Computed values

gillespite-type SrCrSi4O10 by r²SCAN+U → mean on site force constant (Sr) 108 N/m, mean on site force constant (Cr) 254 N/m, mean on site force constant (Si) 772 N/m, mean on site force constant (O) 367 N/m
strontium titanium ruthenium oxide Sr2TiRuO6 (I4/m) by r2SCAN meta-GGA → mean on site force constant (Sr) 88 N/m, mean on site force constant (Ti) 252 N/m, mean on site force constant (Ru) 531 N/m, mean on site force constant (O) 175 N/m
Cu2CdGeTe2Se2 (C2) by r²SCAN+rVV10 → mean on site force constant (Cu) 67 N/m, mean on site force constant (Cd) 80 N/m, mean on site force constant (Ge) 168 N/m, mean on site force constant (Te) 128 N/m, mean on site force constant (Se) 130 N/m
magnesium silicofluoride (MgSiF6) (R-3) by r2SCAN meta-GGA → mean on site force constant (Mg) 187 N/m, mean on site force constant (Si) 643 N/m, mean on site force constant (F) 199 N/m
barium niobium tungsten oxide Ba4Nb2WO12 (R3m) by r2SCAN meta-GGA → mean on site force constant (Ba) 106 N/m, mean on site force constant (Nb) 503 N/m, mean on site force constant (W) 690 N/m, mean on site force constant (O) 195 N/m
MgSi(BO3)2 (R-3) by r2SCAN meta-GGA → mean on site force constant (Mg) 143 N/m, mean on site force constant (Si) 478 N/m, mean on site force constant (B) 647 N/m, mean on site force constant (O) 403 N/m
Bi4Te3Se3 (R3m) by r²SCAN+rVV10 → mean on site force constant (Bi) 81 N/m, mean on site force constant (Te) 80 N/m, mean on site force constant (Se) 63 N/m
PrCr2Si2C (P4/mmm) by r2SCAN meta-GGA → mean on site force constant (Pr) 150 N/m, mean on site force constant (Cr) 200 N/m, mean on site force constant (Si) 141 N/m, mean on site force constant (C) 197 N/m
CuScZrS4 (Imma) by r2SCAN meta-GGA → mean on site force constant (Cu) 61 N/m, mean on site force constant (Sc) 139 N/m, mean on site force constant (Zr) 162 N/m, mean on site force constant (S) 130 N/m
potassium gadolinium double tungstate (KGdW2O8) (C2/c) by r2SCAN meta-GGA → mean on site force constant (K) 34 N/m, mean on site force constant (Gd) 209 N/m, mean on site force constant (W) 826 N/m, mean on site force constant (O) 257 N/m
Ag3SeO3F3 (R3) by r2SCAN meta-GGA → mean on site force constant (Ag) 56 N/m, mean on site force constant (Se) 579 N/m, mean on site force constant (O) 197 N/m, mean on site force constant (F) 67 N/m
SrZrGeO5 (C2/c) by r2SCAN meta-GGA → mean on site force constant (Sr) 115 N/m, mean on site force constant (Zr) 359 N/m, mean on site force constant (Ge) 569 N/m, mean on site force constant (O) 225 N/m
Heusler Co2FeSi by r2SCAN meta-GGA → mean on site force constant (Co) 201 N/m, mean on site force constant (Fe) 207 N/m, mean on site force constant (Si) 170 N/m
magnesium zinc sulfide MgZn3S4 (Pm) by r2SCAN meta-GGA → mean on site force constant (Mg) 125 N/m, mean on site force constant (Zn) 106 N/m, mean on site force constant (S) 148 N/m
magnesium rhodium fluoride MgRhF6 (P312) by r2SCAN meta-GGA → mean on site force constant (Mg) 152 N/m, mean on site force constant (Rh) 751 N/m, mean on site force constant (F) 140 N/m
CuInTeS (I212121) by r²SCAN+rVV10 → mean on site force constant (Cu) 58 N/m, mean on site force constant (In) 128 N/m, mean on site force constant (Te) 130 N/m, mean on site force constant (S) 124 N/m
Ba4Se3S (R-3m) by r²SCAN+rVV10 → mean on site force constant (Ba) 69 N/m, mean on site force constant (Se) 60 N/m, mean on site force constant (S) 56 N/m
Zn2SiSe4 (I-42m) by r2SCAN meta-GGA → mean on site force constant (Zn) 95 N/m, mean on site force constant (Si) 247 N/m, mean on site force constant (Se) 142 N/m
LaSeF (Pnma) by r²SCAN+rVV10 → mean on site force constant (La) 144 N/m, mean on site force constant (Se) 82 N/m, mean on site force constant (F) 80 N/m
gold indium sulfide AuInS2 (P6_3/mmc) by r2SCAN meta-GGA → mean on site force constant (Au) 119 N/m, mean on site force constant (In) 123 N/m, mean on site force constant (S) 159 N/m
LiSr4Si4N8F (P4nc) by r2SCAN meta-GGA → mean on site force constant (Li) 92 N/m, mean on site force constant (Sr) 121 N/m, mean on site force constant (Si) 564 N/m, mean on site force constant (N) 340 N/m, mean on site force constant (F) 66 N/m
GdOCl (P4/nmm) by r2SCAN meta-GGA → mean on site force constant (Gd) 199 N/m, mean on site force constant (O) 181 N/m, mean on site force constant (Cl) 63 N/m
barium copper oxide Ba2CuO3 (Immm) by r2SCAN meta-GGA → mean on site force constant (Ba) 108 N/m, mean on site force constant (Cu) 199 N/m, mean on site force constant (O) 103 N/m
mullite-type YMn2O5 by r²SCAN+U → mean on site force constant (Y) 206 N/m, mean on site force constant (Mn) 411 N/m, mean on site force constant (O) 223 N/m